DFT results

HSE12+SOC gives Cs₃F₂Br (P-3m1, trigonal) a calculated smallest direct gap of 5.616 eV. HSE06 predicts that ordered Ga₀.₅In₀.₅S (R3m, rhombohedral) has a calculated smallest direct gap of 1.814 eV. r2SCAN predicts that Mo3WS12 (P1) has a calculated smallest direct gap of 1.159 eV. HSE06 gives AlGaNP (Pmc2₁, orthorhombic) a calculated smallest direct gap of 1.222 eV.